DFT results

compound & symmetry & method & R at λ = 450 nm [%] & R at λ = 550 nm [%] & R at λ = 633 nm [%] & R at λ = 650 nm [%] \\
\hline
Sc2HfZn6 & P6/mmm & DFT (r2SCAN) & 40 & 47 & 55 & 56 \\
TaNiGe & Pnma & DFT (r2SCAN) & 48 & 48 & 50 & 50 \\
Pd4Au3Sb2 & C2/m & DFT (r2SCAN) & 51 & 56 & 59 & 60 \\
ErBe₁₃ & Fm-3c & DFT (r2SCAN) & 44 & 49 & 48 & 48 \\
La5CuAg4 & P4/mmm & DFT (r2SCAN) & 47 & 51 & 51 & 53 \\
Ca₂Sc₂Sn₂O & I4/mmm & DFT (r2SCAN) & 40 & 37 & 41 & 40 \\
Pd8Si2Te & C2/m & DFT (r2SCAN) & 50 & 54 & 57 & 57 \\
YIn8 & I4/mmm & DFT (r2SCAN) & 84 & 86 & 85 & 85 \\